When S4 Ta1 Y1 in P2/m, #10 is calculated with HSE06+D3(BJ), the unit cell volume (Z = 1) is 129.7 Å³ and the volume per atom is 21.61 Å³.